Hf2TiO6 (space group Pbcn) was studied in r2SCAN+rVV10, where its net moment per formula unit equals 0.00 μB. Within HSE06 hybrid DFT, YAl7N8 (space group Cm) is found to have a net moment per formula unit of 0.00 μB. Within DFT (PBE), Bi2RuTiO6 (space group P4/mmm) is found to have a net moment per formula unit of 0.43 μB. Y2Se3Br (space group Immm) was studied in rev-vdW-DF2, where its net moment per formula unit equals 0.00 μB.